Cu$_{2}$MgTe$_{3}$ in P2$_{1}$/m, no. 11 was studied in r²SCAN+rVV10, where its unit-cell volume equals 296.5 Å³, its number of formula units Z equals 2 and its volume per atom equals 24.71 Å³.

TaWO$_{4}$ in P-42$_{1}$m, no. 113 was studied in PBEsol, where its unit cell volume equals 136.4 Å³ and its number of atoms in the cell equals 12.

Within r²SCAN+D3(BJ), niobium dicarbide in P6/mmm, no. 191 is found to have a unit-cell volume of 26.84 Å³ and a number of atoms in the cell of 3.

zinc-blende copper(I) chloride was studied in HSE06, where its unit cell volume (8 atoms) equals 162.0 Å³.

Within rVV10, WSSe in Pmma, no. 51 is found to have a unit cell volume (Z = 4) of 240.1 Å³.

Within PET-OMAD-S (machine-learned potential), TaPtGa in F-43m, no. 216 is found to have a conventional cell volume of 215.6 Å³ and a number of atoms in the cell of 12.

Within HSEsol, α-beryllium chloride is found to have a unit-cell volume of 308.0 Å³, a number of formula units Z of 4 and a volume per atom of 25.67 Å³.

B$_{2}$AsSb in R3m, no. 160 was studied in PBE, where its unit cell volume (hexagonal axes, 12 atoms) equals 194.5 Å³.

Ca$_{6}$Mg$_{21}$Si$_{2}$ in R3m, no. 160 was studied in r²SCAN, where its volume of the unit cell (hexagonal axes) equals 2205 Å³ and its number of atoms in the cell equals 87.

LiPtAsS$_{2}$ in Cmc2$_{1}$, no. 36 was studied in PBE, where its volume of the unit cell (20 atoms) equals 374.0 Å³.

Within r²SCAN, Li$_{2}$Ca$_{3}$Rh$_{7}$ in R-3m, no. 166 is found to have a cell volume (hexagonal axes) of 610.9 Å³ and a number of formula units Z of 3.

RbK2ZnF6 in P21/c was studied in r²SCAN, where its volume of the conventional unit cell equals 343.0 Å³ and its number of formula units Z equals 2.

Within r²SCAN+D3(BJ), NbW$_{3}$Se$_{7}$S in Pm, no. 6 is found to have a conventional cell volume (12 atoms) of 248.7 Å³.

BaSrCaB$_{2}$O$_{6}$ in Cm, no. 8 was studied in r²SCAN, where its cell volume V equals 291.1 Å³ and its number of atoms in the cell equals 22.

Within r²SCAN, NiRhSb in P4/nmm, no. 129 is found to have a cell volume of 91.62 Å³ and a number of formula units Z of 2.

Within PBE, AuNiPdSn in P3m1, no. 156 is found to have a unit cell volume of 75.52 Å³ and a number of atoms in the cell of 4.

Tl$_{4}$ZrSe$_{4}$ in C2/m, no. 12 was studied in rev-vdW-DF2, where its unit cell volume equals 522.4 Å³ and its number of atoms in the cell equals 18.

Within WC, In$_{4}$AsSb$_{3}$ in Amm2, no. 38 is found to have a volume of the unit cell of 536.6 Å³ and a number of formula units Z of 2.

fluorite hafnium oxide was studied in MACE-MPA-0+D3(BJ) (machine-learned potential), where its unit cell volume equals 128.6 Å³, its number of formula units Z equals 4 and its volume per atom equals 10.72 Å³.

V$_{2}$ZnAl in P4/mmm, no. 123 was studied in PBE, where its unit cell volume (Z = 1) equals 55.98 Å³.

Within MACE-MPA-0 (machine-learned potential), L12 FeNi$_{3}$ in Pm-3m, no. 221 is found to have a volume of the conventional unit cell (Z = 1) of 44.64 Å³.

Cu2In in Cmcm was studied in r²SCAN+D4, where its unit cell volume equals 176.6 Å³, its number of atoms in the cell equals 12 and its volume per atom equals 14.72 Å³.

t-tellurium was studied in PET-MAD-S 1.6 (machine-learned potential), where its unit-cell volume equals 109.6 Å³ and its number of atoms in the cell equals 3.

Within PET-OMAD-S (machine-learned potential), InB$_{2}$ in P6/mmm, no. 191 (remark: doubtful: it relaxed to a cell whose proportions differ from the given one's by over 8%) is found to have a unit cell volume of 36.53 Å³ and a number of atoms in the cell of 3.